First-principles data

With r2SCAN+rVV10, we obtain for CdHClF2 in No. 11 a volume of the unit cell (Z = 2) of 123.2 Å³.

Calculations on InZn$_3$Si in P-1 with r2SCAN yield a cell volume V of 564.9 Å³ and a number of atoms in the cell of 30.

Calculations on Ga$_2$Zn$_8$Ni in C2/m with r2SCAN yield a cell volume V of 330.7 Å³ and a number of formula units Z of 2.

Calculations on C$_4$H$_2$S$_4$ in P1 with rev-vdW-DF2 yield a unit cell volume of 153.9 Å³ and a number of atoms in the cell of 10.

With HSE06, we obtain for Bi$_2$CaS$_4$ in R-3m a unit cell volume (hexagonal axes, 21 atoms) of 579.2 Å³.

With HSE06, we obtain for Sr3Ta4O12F2 in R-3m a cell volume (hexagonal axes) of 882.6 Å³, a number of formula units Z of 3 and a volume per atom of 14.01 Å³.

Calculations on AlLa in Pm-3m with r2SCAN yield a unit cell volume of 55.40 Å³, a number of formula units Z of 1 and a volume per atom of 27.70 Å³.

Calculations on BaAl2ZrO6 in I-42m with MACE-MPA-0+D3(BJ) (machine-learned potential) yield a conventional cell volume (20 atoms) of 218.3 Å³ and a volume per atom of 10.92 Å³.

Calculations on C6H2B2Cl2O4 in P-1 with r2SCAN+D3(BJ) yield a unit-cell volume (16 atoms) of 204.7 Å³.

With PBE+D3(BJ), we obtain for Mo$_4$S$_6$SeTe in P3m1 a volume of the conventional unit cell of 219.6 Å³ and a number of formula units Z of 1.

With r2SCAN, we obtain for CoSbTe in P2$_1$/c a volume of the unit cell (Z = 4) of 251.0 Å³ and a volume per atom of 20.92 Å³.

With r2SCAN+rVV10, we obtain for Na$_2$KP in P6$_3$/mmc a cell volume V (8 atoms) of 219.9 Å³.

Calculations on SrHgSi in P63/mmc with r2SCAN+rVV10 yield a volume of the conventional unit cell (6 atoms) of 154.7 Å³.

With r2SCAN+U, we obtain for FeCaF$_6$ in P-1 a conventional cell volume of 110.1 Å³, a number of formula units Z of 1 and a volume per atom of 13.76 Å³.

Calculations on cubic VC with LDA yield a unit cell volume of 68.56 Å³, a number of formula units Z of 4 and a volume per atom of 8.570 Å³.

Calculations on InTl$_5$S$_4$ in C2/m with rev-vdW-DF2 yield a unit-cell volume of 559.8 Å³ and a number of atoms in the cell of 20.